Task: estimate the r2SCAN result for NiAuSn$_{2}$ (P-3m1, trigonal).
Answer: ΔH$_{f}$ -0.2 eV/atom

Task: estimate the PBE result for L10 VIr (P4/mmm).
Answer: ΔH$_{f}$ -0.5 eV/atom

Task: estimate the r2SCAN result for BiAuO$_{2}$ (C2/c, monoclinic).
Answer: ΔH$_{f}$ -0.8 eV/atom

Task: estimate the r2SCAN+rVV10 result for Y$_{3}$H$_{2}$ (P6$_{3}$/mmc, hexagonal).
Answer: ΔH$_{f}$ -0.5 eV/atom

Q: What does r2SCAN give for IrSI (F-43m, cubic)?
A: The ΔH$_{f}$ is -0.3 eV/atom.

Task: estimate the r2SCAN result for AcGaSi (Cmcm, orthorhombic).
Answer: ΔH$_{f}$ -0.7 eV/atom

Q: What does r2SCAN give for BaNiSn$_{3}$ (I4mm, tetragonal)?
A: The ΔH$_{f}$ is -0.5 eV/atom.

Q: What does PET-MAD-S 1.6 (machine-learned potential) give for PtCu$_{2}$Al (P-3m1, trigonal)?
A: The ΔH$_{f}$ is -0.1 eV/atom.

Q: What does TPSS give for HfZrTi$_{2}$N$_{4}$ (P4/mmm, tetragonal) (remark: doubtful: it includes the strain energy of another functional's geometry)?
A: The ΔH$_{f}$ is -1.8 eV/atom.

Task: estimate the r2SCAN result for Zr$_{3}$O$_{4}$F$_{4}$ (I-42m, tetragonal).
Answer: ΔH$_{f}$ -3.8 eV/atom

Q: What does r2SCAN give for ThNiCu (P6/mmm)?
A: The ΔH$_{f}$ is -0.3 eV/atom.

Q: What does r2SCAN give for Rb$_{26}$Si$_{6}$O$_{25}$ (P-1, triclinic)?
A: The ΔH$_{f}$ is -2.1 eV/atom.

Task: estimate the r2SCAN result for Sc6BeSbP (P-6).
Answer: ΔH$_{f}$ -0.7 eV/atom

Q: What does r2SCAN+rVV10 give for KAu$_{3}$Tl$_{2}$As$_{2}$ (R-3m, rhombohedral)?
A: The ΔH$_{f}$ is -0.2 eV/atom.

Q: What does PBEsol give for TiNbC (R3m, rhombohedral)?
A: The ΔH$_{f}$ is -0.6 eV/atom.

Q: What does r2SCAN+U give for Fe2Mo3O12 (Imm2)?
A: The ΔH$_{f}$ is -1.8 eV/atom.
Experiment gives Fe2Mo3O12 (P21/c) a formation enthalpy of -702 kcal/mol (298 K).

Task: estimate the WC result for ZrNbCN (Pmm2) (2 + 2 superlattice) (remark: doubtful: it includes the strain energy of another functional's geometry).
Answer: ΔH$_{f}$ -1.3 eV/atom

Task: estimate the r2SCAN result for MnFe2VO6 (R3).
Answer: ΔH$_{f}$ -2.0 eV/atom

Q: What does r2SCAN+U give for LiNi$_{2}$FeO$_{4}$ (Imma, orthorhombic)?
A: The ΔH$_{f}$ is -1.6 eV/atom.

Task: estimate the r2SCAN+rVV10 result for Sr$_{2}$CuO$_{2}$Br$_{2}$ (I4/mmm, tetragonal).
Answer: ΔH$_{f}$ -2.2 eV/atom

Task: estimate the r2SCAN result for AgZnNb$_{3}$O$_{9}$ (Cc, monoclinic).
Answer: ΔH$_{f}$ -2.4 eV/atom

Task: estimate the r2SCAN result for LiTl$_{2}$CuS$_{2}$ (P-4m2, tetragonal).
Answer: ΔH$_{f}$ -0.7 eV/atom

Task: estimate the PBE result for CaY$_{3}$H$_{5}$ (P4/nmm, tetragonal) (NM calculation).
Answer: ΔH$_{f}$ -0.6 eV/atom

Task: estimate the r2SCAN result for orthorhombic sulfate of potash.
Answer: ΔH$_{f}$ -2.0 eV/atom
Experiment gives it a formation enthalpy of -1437.8 kJ/mol (arcanite, 298 K).

Q: What does r2SCAN give for iron disilicide (Cmcm, orthorhombic)?
A: The ΔH$_{f}$ is -0.1 eV/atom.
When FeSi2 (β-lebeauite, Cmce) is measured, the formation enthalpy is -19.4 kcal/mol (298 K).

Task: estimate the PBEsol result for DyCrB$_{4}$ (Pbam, orthorhombic).
Answer: ΔH$_{f}$ -0.7 eV/atom

Q: What does r2SCAN give for Li2RhAl (F-43m)?
A: The ΔH$_{f}$ is -0.5 eV/atom.

Task: estimate the r2SCAN result for LuMnFeO$_{4}$ (P2/m, monoclinic).
Answer: ΔH$_{f}$ -2.5 eV/atom

Task: estimate the r2SCAN result for IrSb$_{2}$ (P2$_{1}$/c, monoclinic).
Answer: ΔH$_{f}$ -0.4 eV/atom

Task: estimate the r2SCAN result for AuCu3-type ScPd$_{3}$.
Answer: ΔH$_{f}$ -0.9 eV/atom

Task: estimate the vdW-DF-cx result for cuprous iodide (P3m1, trigonal).
Answer: ΔH$_{f}$ -0.1 eV/atom
In experiments on CuI (marshite, F-43m), the formation enthalpy is -67.8 kJ/mol, or -0.351 eV/atom (298 K).

Task: estimate the r2SCAN+rVV10 result for Na2ZnBr4 (I-42m).
Answer: ΔH$_{f}$ -1.4 eV/atom